| crystal | space group | functional | result |
|---|---|---|---|
| vacancy-ordered double perovskite Cs₂HfBr₆ | - | r2SCAN meta-GGA | cell volume V 1321 Å³; number of atoms in the cell 36 |
| tetragonal Nd₂FeCoO₆ | P4/mmm | DFT (PBEsol) | cell volume V 105.6 Å³; number of formula units Z 1 |
| cubic Ga₄SnS₄ | Pa3̄ | r²SCAN+rVV10 | cell volume V 1588 Å³; number of formula units Z 8 |
| orthorhombic Nb₄Zn₃Al₆Si₃ | Pmm2 | DFT (PBEsol) | cell volume V 240.2 Å³; number of atoms in the cell 16; volume per atom 15.01 Å³ |
| orthorhombic Rb₂MgSiS₄ | Fddd | r²SCAN+rVV10 | cell volume V 1812 Å³; number of atoms in the cell 64 |
| trigonal B₃NAsSb | P3m1 | DFT (PBEsol) | cell volume V 150.4 Å³; number of atoms in the cell 12; volume per atom 12.53 Å³ |
| tetragonal ZrTiNbN₃ | I4mm | PET-OMat-S (machine-learned potential) | cell volume V (12 atoms) 132.7 Å³ |
| hexagonal Zr₆AuSb₂ | P6̄2m | r2SCAN meta-GGA | cell volume V 200.8 Å³; number of atoms in the cell 9; volume per atom 22.31 Å³ |
| rhombohedral In₃Bi₃S₈ | R3̄m | r2SCAN meta-GGA | cell volume V (hexagonal axes, Z = 3) 1128 Å³; volume per atom 26.86 Å³ |
| CsCl-type MgPd | Pm3̄m | DFT (PBEsol) | cell volume V 31.12 Å³; number of atoms in the cell 2 |
| GaB5Sb3As3 | Cm | MACE-MPA-0 (machine-learned potential) | cell volume V 420.3 Å³; number of formula units Z 2; volume per atom 17.51 Å³ |
| rhombohedral Ni₂Ga₃Ge | R3m | r2SCAN meta-GGA | cell volume V (hexagonal axes) 266.6 Å³; number of atoms in the cell 18 |
| hexagonal SrAg₃Ga₂ | P6/mmm | rMS-RPBEl | cell volume V (Z = 1) 126.0 Å³ |
| monoclinic CaZrSe₃ | P2₁/m | r2SCAN meta-GGA | cell volume V 2156 Å³; number of formula units Z 16 |
| Ti5TaAl2C4 | P-3m1 | r2SCAN meta-GGA | cell volume V (12 atoms) 153.8 Å³ |
| orthorhombic SrCu₃Ag₂ | Imm2 | PBEsol+D3(BJ) | cell volume V 198.4 Å³; number of atoms in the cell 12; volume per atom 16.53 Å³ |